Simulation summary

1. orthorhombic Lu₂WO₆ (P2₁2₁2₁, no. 19), Mn dopant on a W site (Mn_{W}): r²SCAN with HSE06 band edges (2−/3−) charge transition level above the VBM 4.58 eV, (2−/3−) charge transition level below the CBM 0.39 eV
2. CsCl-type RhBe: r²SCAN reflectivity at 450 nm 36 %, reflectivity at 550 nm 59 %, reflectivity at 633 nm 76 %, reflectivity at 650 nm 78 %
3. orthorhombic TlCuZrF₇ (Cmcm, no. 63): r²SCAN+U magnitude of the Cu spin magnetic moment with spin-orbit coupling 0.83 μ_B
4. monolayer WSi₂N₄ in contact with As (0001): r²SCAN+rVV10 with HSE06 band edges (remark: this method failed a lab check: a barrier's change between two contacts, against spectra) φ_Bn 1.51 eV, φ_Bp 1.18 eV
5. TiCl3 (C2/c): r²SCAN+U+rVV10 elastic stiffness constant C46 -1.2 GPa
6. laurite (ruthenium disulfide): r²SCAN, without spin-orbit coupling, at 300 K electron density-of-states effective mass 0.38 m₀, density of states effective mass of holes m_dh 6.41 m₀
7. CaFeTeO6 (P-31c): r²SCAN+U shifted to the HSE06 gap calculated energy difference ΔE (absorption onset minus band gap) 0.13 eV, energy at which direct absorption first reaches 10 per micrometre 2.00 eV, α_direct at λ = 589 nm 11 per μm, ideal PCE at 0.5 μm absorber thickness (direct transitions only) 20.8 %
8. rhombohedral ordered ScTe₀.₅S₀.₅ (R3̄m, no. 166): HSE calculated band gap 0.00 eV
9. C15 TaV2 (Fd-3m): r²SCAN theoretical density 10.50 g cm⁻³, E_hull (compound itself excluded from the hull) 15 meV atom⁻¹, cohesive energy (E_coh) 5.89 eV atom⁻¹, DOS(E_F) 1.72 per eV per atom
10. tetragonal MgHg₂CdS₄ (I4̄2m, no. 121): the study of doping limits (r²SCAN+rVV10, against HSE06's band edges) n-type Fermi-level limit below E_C -0.30 eV, p-type doping limit relative to the valence band maximum 0.35 eV, lower of the n-type and p-type doping limits -0.30 eV
11. rhombohedral ordered GeTe₀.₇₅Se₀.₂₅ (R3m, no. 160): r²SCAN temperature derivative of the conduction band minimum energy at 300 K without thermal expansion -0.12 meV/K, zero-point renormalization of the conduction band minimum at fixed lattice parameters -14 meV, electron–phonon renormalisation of the conduction band minimum at 300 K with fixed lattice parameters -42 meV
12. hexagonal Gd₃CoAl₃Si₂ (P6̄2m, no. 189): r²SCAN shortest Co–Al bond length 2.63 Å, shortest Al–Si bond length 2.73 Å, shortest Gd–Co bond length 2.79 Å
13. F4̄3m CdS (110)/Fm3̄m Xe (110): r²SCAN+rVV10 with HSE06 band edges valence band lineup (CdS measured from Xe) 1.81 eV, conduction band lineup (CdS measured from Xe) -3.05 eV
14. orthorhombic V₃AsN (Cmcm, no. 63): r²SCAN (remark: The state that began with all its spins parallel has lost its moments, and lies 15 meV per spin above this order in r2SCAN, which is far less than parallel spins do in the model. So its spins don't follow the model, and none of these values can be relied on) Néel temperature T_N 298 K, magnetic transition temperature (MFA) 630 K, Curie-Weiss temperature θ_CW -516 K
15. MgGaON (Pca21): r²SCAN maximum polar-mode LO frequency ω_LO 748 cm⁻¹
16. trigonal Fr₂UCl₆ (P3̄m1, no. 164): HSE max abs(m) in U atomic spheres 1.87 μ_B